DFT results

When tetragonal Al₂BGaN₄ (space group I4̄) (under an applied pressure of 8 GPa) is calculated with r2SCAN, the volumetric change is -3.091 %.

We ran r2SCAN on hexagonal AgCu₇ (space group P6̄m2) (under an applied pressure of 6 GPa) and found that its volumetric change is -4.245 %.

When rhombohedral CSi₇Sn₈ (space group R3m) (under an applied pressure of 2 GPa) is calculated with r2SCAN, the volumetric change is -2.822 %.